DFT results

I$_{3}$V (P$\bar{1}$, no. 2), double counting: following, kelvin: 600
functional: PBEsol+DMFT at 600 K, paramagnetic
paramagnetic bandgap E$_{g}$ calculated with DMFT: 0.0 eV
maximum single-axis long-lived local moment of the paramagnetic phase from DMFT: 2.2 Bohr magnetons
maximum root-mean-square z component of the instantaneous local moment in DMFT: 2.46 Bohr magnetons
expt.: I3V (phase not stated): band gap = 0.7 eV

CrMgO$_{7}$P$_{2}$ (P2, no. 3), double counting: following, kelvin: 600
functional: PBEsol+DMFT at 600 K, paramagnetic
paramagnetic bandgap E$_{g}$ calculated with DMFT: 3.7 eV
maximum single-axis long-lived local moment of the paramagnetic phase from DMFT: 3.9 Bohr magnetons
maximum root-mean-square z component of the instantaneous local moment in DMFT: 3.97 Bohr magnetons

GaNd$_{2}$NiO$_{6}$ (P$\bar{1}$, no. 2), double counting: following, kelvin: 600
functional: PBEsol+DMFT at 600 K, paramagnetic
remark: 4f levels left out; 4f moments left out
paramagnetic bandgap E$_{g}$ calculated with DMFT: 0.0 eV
maximum single-axis long-lived local moment of the paramagnetic phase from DMFT: 1.0 Bohr magnetons
maximum root-mean-square z component of the instantaneous local moment in DMFT: 1.36 Bohr magnetons

β-As$_{2}$Co$_{2}$O$_{7}$ (C2/m, no. 12), double counting: following, kelvin: 600
functional: PBEsol+DMFT at 600 K, paramagnetic
paramagnetic bandgap E$_{g}$ calculated with DMFT: 3.0 eV
maximum single-axis long-lived local moment of the paramagnetic phase from DMFT: 2.9 Bohr magnetons
maximum root-mean-square z component of the instantaneous local moment in DMFT: 2.93 Bohr magnetons

CoB2O4 (I-4), double counting: following, kelvin: 600
functional: PBEsol+DMFT at 600 K, paramagnetic
paramagnetic bandgap E$_{g}$ calculated with DMFT: 5.5 eV
maximum single-axis long-lived local moment of the paramagnetic phase from DMFT: 2.9 Bohr magnetons
maximum root-mean-square z component of the instantaneous local moment in DMFT: 2.90 Bohr magnetons

KMnS$_{2}$ (I$\bar{4}$m2, no. 119), kelvin: 600
functional: PBEsol+DMFT at 600 K, paramagnetic
paramagnetic bandgap E$_{g}$ calculated with DMFT: 0.0 eV
maximum single-axis long-lived local moment of the paramagnetic phase from DMFT: 4.0 Bohr magnetons
maximum root-mean-square z component of the instantaneous local moment in DMFT: 4.15 Bohr magnetons

AgAs$_{2}$O$_{6}$ (C2/m, no. 12), double counting: following, kelvin: 600
functional: PBEsol+DMFT at 600 K, paramagnetic
paramagnetic bandgap E$_{g}$ calculated with DMFT: 2.0 eV
maximum single-axis long-lived local moment of the paramagnetic phase from DMFT: 0.8 Bohr magnetons
maximum root-mean-square z component of the instantaneous local moment in DMFT: 0.90 Bohr magnetons

Fe3O4 (Imma), double counting: following, kelvin: 600
functional: PBEsol+DMFT at 600 K, paramagnetic
remark: probably too wide
paramagnetic bandgap E$_{g}$ calculated with DMFT: 4.0 eV